First-principles data

Formula	Symmetry	Case	Functional	Remark	Result
ZrMo₂B₄	Immm	(100) face, thickness t = 7.8 Å	PBEsol	-	D(E) averaged from about 0.2 eV below to about 0.2 eV above EF 0.466 states/eV per atom
Ni₂CuSn	P4/mmm	-	WC	-	D(E) averaged from about 0.2 eV below to about 0.2 eV above EF 0.566 states/eV per atom; average electron speed at the Fermi level 4.523 10⁵ m/s
RhIn₂	Fm3̄m	-	LDA	-	D(E) averaged from about 0.2 eV below to about 0.2 eV above EF 0.525 states/eV per atom; average electron speed at the Fermi level 8.312 10⁵ m/s
Y₃TiO	Pm3̄m	using the Y₃ZrO cell parameters	OFR2	-	D(E) averaged from about 0.2 eV below to about 0.2 eV above EF 1.500 states/eV per atom
ZrSiC₂	Pmm2	-	rev-vdW-DF2	-	D(E) averaged from about 0.2 eV below to about 0.2 eV above EF 0.405 states/eV per atom
TaNbMo₆	P4/mmm	-	PBEsol	-	D(E) averaged from about 0.2 eV below to about 0.2 eV above EF 0.473 states/eV per atom
ZnY2ScC	P4/mmm	-	PBEsol	-	D(E) averaged from about 0.2 eV below to about 0.2 eV above EF 0.812 states/eV per atom; Hill-averaged shear modulus GH 59.28 GPa; isotropic Young's modulus in the Voigt–Reuss–Hill (VRH) scheme 144.0 GPa; elastic constant C11 178.1 GPa; elastic constant C12 27.44 GPa; elastic constant C13 38.54 GPa
CaLaPdAu	F4̄3m	-	HSEsol+SOC	-	D(E) averaged from about 0.2 eV below to about 0.2 eV above EF 0.500 states/eV per atom; average electron speed at the Fermi level 6.240 10⁵ m/s
Ta₂V₂C₃	R3m	-	HSE06	-	D(E) averaged from about 0.2 eV below to about 0.2 eV above EF 0.234 states/eV per atom
Mg2CoAg	P4/mmm	on the lattice of Mg2PtAg	PBEsol	-	D(E) averaged from about 0.2 eV below to about 0.2 eV above EF 0.853 states/eV per atom; DOS spin polarization near EF -42.41 %; largest single-site spin moment (m_max) 0.270 μB
VS₃	Cmcm	-	r2SCAN	not the ground state; doubtful: a missing or small moment may come from starting with too little spin, or none	D(E) averaged from about 0.2 eV below to about 0.2 eV above EF 0.498 states/eV per atom
Sc₄Ir₂Pt	R3̄m	-	HISS	-	D(E) averaged from about 0.2 eV below to about 0.2 eV above EF 0.510 states/eV per atom